Calculated properties

## trigonal CdAs2O6 (P-31m)
r2SCAN meta-GGA results
second-order elastic constant C11: 349 GPa
second-order elastic constant C12: 149 GPa
second-order elastic constant C13: 76.6 GPa
second-order elastic constant C33: 178 GPa
second-order elastic constant C44: 44.6 GPa
second-order elastic constant C15: 11.2 GPa

## Ba5Bi2OTe (P4/mmm)
r2SCAN+rVV10 results
second-order elastic constant C11: 67.9 GPa
second-order elastic constant C12: 21.2 GPa
second-order elastic constant C13: 17.8 GPa
second-order elastic constant C33: 62.8 GPa
second-order elastic constant C44: 14.9 GPa
second-order elastic constant C66: 25.6 GPa

## triclinic Pd2AsO4 (P-1)
r2SCAN meta-GGA results
second-order elastic constant C45: 10.0 GPa
second-order elastic constant C46: 1.1 GPa
second-order elastic constant C56: 1.7 GPa

## monoclinic Rb8Fe2O7 (P21/c)
r2SCAN+U results
second-order elastic constant C11: 73.3 GPa
second-order elastic constant C12: 24.7 GPa
second-order elastic constant C13: 20.0 GPa
second-order elastic constant C22: 65.3 GPa
second-order elastic constant C23: 24.8 GPa
second-order elastic constant C33: 55.2 GPa

## monoclinic LaY3Ti4O12 (Pm)
r2SCAN+U results
second-order elastic constant C11: 286 GPa
second-order elastic constant C12: 114 GPa
second-order elastic constant C13: 156 GPa
second-order elastic constant C22: 258 GPa
second-order elastic constant C23: 155 GPa
second-order elastic constant C33: 275 GPa

## NdPd2As2 (I4/mmm)
r2SCAN meta-GGA results
second-order elastic constant C11: 169 GPa
second-order elastic constant C12: 69.3 GPa
second-order elastic constant C13: 102 GPa
second-order elastic constant C33: 160 GPa
second-order elastic constant C44: 47.9 GPa
second-order elastic constant C66: 29.9 GPa

## CrVO3 (R-3)
r2SCAN+U results
second-order elastic constant C11: 361 GPa
second-order elastic constant C12: 154 GPa
second-order elastic constant C13: 169 GPa
second-order elastic constant C33: 362 GPa
second-order elastic constant C44: 123 GPa
second-order elastic constant C14: -3.0 GPa

## monoclinic TiTa2Nb6 (C2/m)
r2SCAN meta-GGA results
second-order elastic constant C46: 12.3 GPa